Simulation summary

DFT-r2SCAN predicts that Ti8In2C3N3 (P-3m1) has a formation energy from the elements of -1.24 eV/atom. r2SCAN+rVV10 predicts that WMoS4 (Cmm2, orthorhombic) has a formation energy from the elements of -0.95 eV/atom.